FeSi3P5 [P1, #1] was studied in r²SCAN+rVV10, where its average volume per atom equals 15.7 A^3/atom.
Within PBEsol, nickel metaborate [C2/c, #15] (up-up-down-down spin configuration) is found to have a total magnetic moment per atom of 0.00 μB/atom.
Within r²SCAN, ZrAu6In [C2/m, #12] is found to have an average Zr Bader charge of 1.88 e, an average Au Bader charge of -0.46 e and an average In Bader charge of 0.87 e.
BSi2As [I-42d] (+1.5% biaxial strain in the (001) plane) was studied in HLE17, where its calculated lowest direct band-gap energy E_dir equals 0.843 eV.
Within HSE06, KAcSnO4 [I4mm, #107] is found to have a calculated minimum direct band gap of 4.85 eV, a calculated electronic band gap Eg with SOC included of 4.47 eV and a calculated direct band gap with SOC of 4.73 eV.
An O substitutional on P in BaAu2P4 [Fddd, #70] was studied in HSE06, where its (1+/1-) thermodynamic transition level above the valence band edge equals 0.42 eV and its (1+/1-) thermodynamic transition level below the conduction band edge equals 0.26 eV.
BeCd2Se3 [P3m1, #156] was studied in PBEsol, where its harmonic average of the effective mass of holes over crystal directions equals 0.262 m₀, its isotropic shear modulus μ (Hill approximation) equals 18.69 GPa, its modulus of elasticity (Hill average) equals 50.46 GPa, its C11 equals 76.11 GPa and its C12 equals 39.71 GPa.
Nd5Bi3 [P63/mcm, #193] was studied in r²SCAN+rVV10, where its DOS at EF equals 0.81 per eV per atom.